Q: What does LDA give for hexagonal Sn2CGe (#186) (-3.6% biaxial strain in the (10-10) plane)?
A: The N(E) within ~0.2 eV of E_F is 0.141 states/eV per atom, the ΔE vs. the undeformed cell is 30.52 meV/atom and the mean in-plane normal stress in the tension-positive convention is -6.831 GPa.

Task: estimate the r2SCAN+U result for tetragonal nickel iron gallium oxide (NiFeGaO4) (#91).
Answer: linear pressure coefficient of E_g -2.8 meV/GPa, theoretical volume deformation potential of the band gap a_V 0.57 eV, theoretical change in the smallest direct energy gap per unit volumetric strain 0.57 eV, d ln M/d ln V 0.04 and bulk modulus 206 GPa